Computed values

HSE06 hybrid DFT run on Cd4SSe2Te in P-4m2 finished: calculated smallest direct gap = 1.399 eV
r2SCAN meta-GGA run on Mg2C (dimagnesium carbide) in Fm-3m, (3 3 1) face, terminated by Mg over C, from the bulk band edges finished: surface electron affinity = 2.65 eV
r2SCAN+rVV10 run on Fm-3m NaCl(110) on a P4_2/mnm ZnF2(100) substrate finished: work of separation = 0.660 J/m², shortest distance across = 2.12 Å, interface dipole = -1.53 eV
r2SCAN meta-GGA run on CoCu4Ge2S7 in C2, calculated at 300 K finished: cubic forces at classical thermal displacements percent of harmonic = 21, four phonon percent of heat carrying phonons scattering = 11
r2SCAN meta-GGA run on Ga3IrRu2 in P4/mmm finished: states at the Fermi level per eV per atom of its element (Ru 4d) = 1.34, states at the Fermi level per eV per atom of its element (Ir 5d) = 0.34, states at the Fermi level per eV per atom of its element (Ga 4s) = 0.015, states at the Fermi level per eV per atom of its element (Ga 4p) = 0.11
HSE06 hybrid DFT run on Th2Se5 in Pbcn finished: calculated band gap = 1.36 eV
r2SCAN+D3(BJ)-ATM run on AgLuSr2F8 in I4/mmm (remark: doubtful) finished: hole mass (harmonic mean over directions) = 7.887 m_e
r2SCAN with HSE06 band edges run on Zn4P6N12S in I-43m, S vacancy (remark: further charges may be stable) finished: transition level above valence band (+2/0) = 2.65 eV, transition level below conduction band (+2/0) = 3.18 eV, transition level above valence band (0/-2) = 4.23 eV, transition level below conduction band (0/-2) = 1.60 eV
DD-RSH-CAM run on CsAs2Se3 in Pnma, Cl on Se's site, site 4c at 0.09 0.25 0.59 finished: transition level above valence band (+1/0) = 1.51 eV, transition level below conduction band (+1/0) = 0.84 eV, transition level above valence band (0/-1) = 1.52 eV, transition level below conduction band (0/-1) = 0.83 eV
r2SCAN meta-GGA run on KSrAsO4·8H2O in I41md finished: electrons per atom (filled shells, K 3p) = 6.0, band centre from the valence band top (filled shells, K 3p) = -10.25 eV, electrons per atom (filled shells, H 1s) = 0.4, band centre from the valence band top (filled shells, H 1s) = -6.13 eV, electrons per atom (filled shells, As 4s) = 0.5, band centre from the valence band top (filled shells, As 4s) = -7.53 eV
r2SCAN+U and HSE06 run on NiCu2Ba2F12 in P-1 finished: static dielectric constant = 9.2
r2SCAN+U run on Pd2FeNa3O6 in P-1 finished: electrons per atom (filled shells, Fe 3d) = 5.7, band centre from the valence band top (filled shells, Fe 3d) = -6.64 eV, electrons per atom (filled shells, Pd 4d) = 8.2, band centre from the valence band top (filled shells, Pd 4d) = -3.48 eV, electrons per atom (filled shells, O 2p) = 5.1, band centre from the valence band top (filled shells, O 2p) = -3.70 eV
r2SCAN+rVV10 run on ZrSc2Rb2S6 in C2/m finished: quadrupole coupling size (Sc) = 0.644 MHz, highest NQR line (Sc) = 0.133 MHz, field gradient Vzz (Zr) = 0.73 ×10²¹ V/m², field gradient's asymmetry (Zr) = 0.51, quadrupole coupling size (Zr) = 3.10 MHz, highest NQR line (Zr) = 0.889 MHz
r2SCAN meta-GGA run on Sn3ZnPt4Ba2 in P-4m2 finished: volume = 23.6 Å³/atom
r2SCAN meta-GGA run on Al2Ga6Zn in P-6m2 finished: electrons per atom (filled shells, Al 3p) = 1.9, band centre from the Fermi level (filled shells, Al 3p) = -4.72 eV
DFT (PBEsol) run on ZnVO3 in C2/c, spins ferromagnetic finished: net magnetic moment = 0.20 μB/atom